Computed values

formula & symmetry & case & theory & remark & result \\
\hline
SrCo$_2$Ga$_2$ & Fddd & - & r²SCAN & - & asymptotic Curie temperature -363 K \\
Rb$_2$NiMnSe$_4$ & Fddd & - & r²SCAN+rVV10 & - & partial DOS of Ni 3d states at E$_F$ per eV and Ni atom 0.50; partial DOS of Mn 3d states at E$_F$ per eV and Mn atom 0.51; partial DOS of Se 4p states at E$_F$ per eV and Se atom 0.47 \\
Ga$_{14}$AlSn & P4/mmm & - & r²SCAN & - & electronic DOS at the Fermi energy 0.40 per eV per atom \\
TiCo2Ni & P4/mmm & - & r²SCAN & - & G-modulus 99.2 GPa; Young modulus 254 GPa; Poisson's ratio (μ) 0.28; theoretical density 8.06 g/cm³; bulk modulus −V(∂P/∂V) 189 GPa; universal elastic anisotropy (A$_U$) 0.84 \\
Ni$_2$Cu$_2$Al & I4/mmm & -2% (001) biaxial strain & r²SCAN & - & lowest Γ-point phonon frequency excluding acoustic modes (imaginary reported as negative) 158.2 cm^-1 \\
LaPd$_2$Ga$_3$ & P6/mmm & - & r²SCAN & - & optical absorption per unit volume of a small spherical particle in water between 400 and 700 nm 23 μm²/μm³; optical absorption per unit volume of a small spherical particle in water between 700 and 1350 nm 6.1 μm²/μm³ \\
non-crystalline Nb$_{0.78}$La$_{0.22}$O$_{2.28}$ & - & - & r²SCAN+rVV10 & a learned potential made the glass & average Z*(La) 4.65 e; average Z*(Nb) 5.93 e; average Z*(O) -2.47 e \\
ZrSi$_2$ (001)/CdZnTe$_2$ (100) [zincblende (110)] & - & - & r²SCAN+rVV10 & this method failed a lab check: work of separation & W$_{sep}$ 0.77 J/m² \\
Fm-3m Co2MnAl(111) on C2/c Y2SiO5(10-1) & - & - & r²SCAN+rVV10 & this method failed a lab check: work of separation & W$_{sep}$ 1.45 J/m² \\
KEuGeS4 & P21 & - & r²SCAN+rVV10 & - & occupied Ge 4s band centre relative to E$_F$ -9.78 eV; per-atom electron population of the occupied Ge(4p) states 2.2; per-atom electron population of the occupied S(3p) states 4.7; occupied S 3p band centre relative to E$_F$ -1.84 eV \\
Al$_{31}$RuO$_{48}$ & R3 & - & r²SCAN & - & theoretical density 4.13 g/cm³; formation energy with respect to competing phases 19 meV atom⁻¹; crystal binding energy relative to isolated atoms 6.39 eV atom⁻¹ \\
W$_3$NiP$_4$ & Pm & - & r²SCAN & - & ε″ (interband, 0.5 eV) 49; ε″ (interband, 0.75 eV) 35; ε″ (interband, 1 eV) 30; ε″ (interband, 1.25 eV) 27; ε″ (interband, 1.5 eV) 24; ε″ (interband, 2 eV) 22 \\
LiTlZrF$_6$ & P312 & +3% (0001) biaxial strain & BEEF-vdW & - & computed band gap E$_g$ 5.6 eV \\
Sr$_2$MnSi$_2$O$_7$(110) slab & P$\bar{4}$2$_1$m & outermost layer SiO, subsurface 2 O, from the bulk band edges & r²SCAN+U & - & CBM depth below vacuum 1.7 eV \\
AgCdSb & F$\bar{4}$3m & - & r²SCAN+rVV10 & - & partial DOS of Ag 4d states at E$_F$ per eV and Ag atom 0.076; partial DOS of Cd 4d states at E$_F$ per eV and Cd atom 0.005; partial DOS of Sb 5s states at E$_F$ per eV and Sb atom 0.022; partial DOS of Sb 5p states at E$_F$ per eV and Sb atom 0.51 \\
Mn$_2$GaC MAX phase & - & - & r²SCAN & - & worst-axis ρ$_{0λ}$ 25.5 ×10⁻¹⁶ Ω m² \\
Eu$_3$Zn$_2$Sb$_3$O$_{14}$ & R$\bar{3}$m & - & r²SCAN & - & effective mass of electrons 8.20 m_e \\
TaPt$_8$ & I4/mmm & - & EAM (force field) & - & lowest Γ-point phonon frequency excluding acoustic modes (imaginary reported as negative) 76.49 cm^-1 \\
B-for-Si substitution at the C49-TiSi$_2$(131)//Si(111) interface & - & sheet concentration of 1.3×10¹⁴ atoms/cm² & r²SCAN & another sort of site lies lower; an idealized interface; this method failed its lab check & E(impurity at interface) − E(impurity in bulk Si) -0.60 eV; energy change on moving the dopant from bulk C49-TiSi$_2$ to the interface -0.01 eV; partitioning energy of the impurity between C49-TiSi$_2$ and Si, referenced to bulk Si -0.59 eV; ΔSBH for electrons (doped − undoped) 0.03 eV \\
V6FeCo & P4/mmm & - & r²SCAN & - & magnetization 0.090 T; electron spin polarisation at ε$_F$ -52 % \\
YAgMgTe$_3$ & P2$_1$/m & electrons as charge carriers & HSE06 + SOC & - & Seebeck coefficient S at T = 600 K and doping concentration 1e+18 cm⁻³ -487 μV K⁻¹; Seebeck coefficient S at T = 600 K and doping concentration 1e+19 cm⁻³ -291 μV K⁻¹; Seebeck coefficient S at T = 600 K and doping concentration 1e+20 cm⁻³ -114 μV K⁻¹ \\
Y3ScSe4 & Cmmm & - & r²SCAN & - & reflection dip wavelength λ$_{dip}$ 400 nm; R$_{min}$ at the reflectivity dip 5 % \\
Y$_2$TeS$_2$ & Immm & electrons as charge carriers & HSE06 + SOC & - & Seebeck coefficient S at room temperature and doping concentration 1e+18 cm⁻³ -473 μV K⁻¹; Seebeck coefficient S at room temperature and doping concentration 1e+19 cm⁻³ -286 μV K⁻¹; Seebeck coefficient S at room temperature and doping concentration 1e+20 cm⁻³ -142 μV K⁻¹; Seebeck coefficient S at room temperature and doping concentration 1e+21 cm⁻³ -55 μV K⁻¹ \\
SrZn$_2$Au$_2$Al$_2$ & R$\bar{3}$m & - & HSE & - & lowest Γ-point phonon frequency excluding acoustic modes (imaginary reported as negative) 30.99 cm^-1 \\